Calculations on rhombohedral MgPtO₃ (R3c, no. 161) with r2SCAN meta-GGA yield a mean longitudinal polar phonon of 73 meV.